First-principles data

| Compound | Functional | Remark | Γ-point LO phonon wavenumber [cm-1] |
|---|---|---|---|
| tetragonal bismuth oxyiodide | hybrid DFT (HSE06) | the highest of several in any direction | 508 |